Calculated properties

* Mg2Pb3Se4Te (Imm2): MACE-MPA-0 (machine-learned potential) formation enthalpy -0.66 eV per atom
* NaNpF5 (C2/c): DFT-r2SCAN magnitude of the spin contribution to the neptunium magnetic moment in the presence of SOC 2.40 Bohr magnetons, net spin magnetisation including spin-orbit coupling 2.87 μB per formula unit
* monoclinic CaTa₂O(P₄O₁₃)(P₂O₇) (C2/m), point defect F_O, Wyckoff 4i, x = 0.28, y = 0, z = 0.46, growth conditions giving the defect its lowest formation energy: r²SCAN with HSE06 band edges (remark: further charges may be stable; Its formation energy is below zero at every Fermi level, so either the crystal takes up this defect in bulk, or a competing phase that would limit it isn't listed) defect formation energy E^f for a mid-gap Fermi level -1.52 eV
* monoclinic Cu₃Zn₃(AsO₄)₄ (P2₁/c): r²SCAN+U onset of opposite-spin states below the top of the valence band 0.09 eV, onset of opposite-spin states above the bottom of the conduction band 0.07 eV
* rhombohedral NiCo₃As₃S₅ (R3): DFT-r2SCAN DOS(EF) 0.26 per eV per atom
* orthorhombic RbMgGaF₆ (Imma): DFT-r2SCAN Mg quadrupolar coupling constant CQ (absolute value) 6.62 MHz, highest pure quadrupole resonance frequency of magnesium 1.97 MHz, EFG tensor eigenvalue Vzz for Ga 4.88 ×10²¹ V/m², (Vxx − Vyy)/Vzz at the Ga site 0.16, Ga quadrupolar coupling constant CQ (absolute value) 20.2 MHz, highest pure quadrupole resonance frequency of gallium 10.1 MHz
* Pnnm CuSe2(010) on P63mc CdSe(10-10): r²SCAN+rVV10 shortest interatomic distance across the interface 2.75 Å, interfacial dipole -0.14 eV
* TlDy6S4 (Cmcm), (130) surface: DFT-r2SCAN (remark: on (130), with the saddle 0.40 eV below the gas) r²SCAN barrier height Eb for dissociative chemisorption of gaseous NH₃ 0.00 eV
* Ta2Ni3Si (P63/mmc): r²SCAN, from the optical spectrum plasma frequency ωp of the free electrons 3.42 eV
* monoclinic Rb₂BeCl₄ (P2₁/m): r²SCAN+rVV10 me* (DOS) 0.43 m_e, effective conduction band density of states (300 K) 7e+18 cm⁻³, E_CB2 − E_CB1 1.40 eV, hole eff. mass 2.1 m_e, effective hole mass for density of states calculations 6.9 m_e, valence band effective density of states Nv at 300 K 4.6e+20 cm⁻³
* Ba2BiMnS5 (Cmc21): r²SCAN+rVV10 energy above hull (E_hull) 43 meV atom⁻¹, atomisation energy per atom 4.35 eV per atom, density ρ 4.88 g/cm^3, E_form (SOC) -1.446 eV per atom
* rhombohedral La₄Zr₃O₁₂ (R3̄): DFT-HSE06 calculated band gap Eg 5.55 eV
* SrNiSi2 (R-3m): DFT-r2SCAN reflectivity at 450 nm 33 %, reflectivity at 550 nm 36 %, reflectivity at 633 nm 36 %, reflectivity at 650 nm 37 %
* monoclinic SrAl₄O₇ (C2/c), point defect Mo_Sr, 1 of 4 replaced: SOGGA net spin magnetization integrated over the cell 4 Bohr magnetons, maximum site-projected spin moment 3.224 Bohr magnetons
* ScSeCl (Pmmn): r²SCAN+rVV10 me*[100] 1.2 m_e, electron effective mass along b 1.4 m_e, electron effective mass along the c axis 2.3 m_e
* monoclinic Sr₂LaIrO₆ (C2/m): DFT-r2SCAN C44 55.4 GPa, C55 65.6 GPa, C66 12.5 GPa, C15 17.4 GPa, C25 -23.8 GPa, C35 -19.7 GPa
* CaIn2Ge2 (P-3m1), (11-20) surface, 8.9 Å film: DFT-r2SCAN density of states within about 0.2 eV of the Fermi energy 0.051 states/eV per atom
* 2H-CuAlO₂, ε_biax = +2% in the (112̄0) plane, all other strains zero: DFT-r2SCAN mean nearest-neighbour distance 1.909 Å, shortest Cu–neighbor distance in the first coordination shell 1.907 Å, d_max from Cu to its first coordination shell 1.907 Å
* monoclinic ordered Cd₀.₅Zn₀.₅Se (Cm), point defect Se_Cd, 2a position with (x, y, z) = (0, 0, 0): r²SCAN+rVV10 with HSE06 band edges luminescence band width at 300 K for capture of an electron by the defect with charge +1 0.41 eV
* BaCuHgF6 (C2): r²SCAN+U energy above hull (E_hull) 62 meV atom⁻¹, density ρ 5.63 g/cm^3, E_form (SOC) -2.522 eV per atom
* NbCoZn (P-62m): DFT-r2SCAN Nb 4d contribution to N(EF) in states per eV per Nb atom 0.48, Co 3d contribution to N(EF) in states per eV per Co atom 0.46, Zn 3d contribution to N(EF) in states per eV per Zn atom 0.009
* Hf₀.₆₈Si₀.₃₂O₁.₄₀₅N₀.₃₉₆ glass: r²SCAN+rVV10 (remark: a learned potential made the glass) κ_min (Cahill-Pohl, 300 K) 0.93 W m-1 K-1, high-temperature limit of the Cahill-Pohl minimum thermal conductivity 1.0 W m-1 K-1, vL 4.90 km/s, transverse sound velocity 2.59 km/s
* monoclinic HfO₂ (P2₁/c), Sn_Hf–Ca_Hf pair: DFT-HSE06 total magnetic moment in charge state -2 0 Bohr magnetons
* tetragonal ordered AlSb₀.₅As₀.₅ (I4̄2d), point defect Asᵢ: r²SCAN+rVV10 with HSE06 band edges unpaired electron count at charge +2 1, unpaired electron count at charge +1 0.00, unpaired electron count at charge 0 1, unpaired electron count at charge -1 0.00